monoclinic ScV2O6 [Cm] by the RPA on the spins' coupling (on r2SCAN+U's orbitals) (remark: too small to rank the orders) -> RPA energy difference ΔE = E(AFM) − E(FM) 0.0 meV per magnetic atom